Computed values

compound, space group, functional, remark, result
amorphous Zn-Ga-Sn-In-O (cation ratio Zn:Ga:Sn:In = 33:28:21:18), -, r2SCAN with HSE06's shift, a learned potential made the glass, refractive index at 633 nm 2.039
ZrTaN, "P4/nmm, no. 129", r²SCAN, -, elastic constant (C11) 316 GPa; elastic constant (C12) 163 GPa; elastic constant (C13) 164 GPa; elastic constant (C33) 432 GPa; elastic constant (C44) 111 GPa; elastic constant (C66) 137 GPa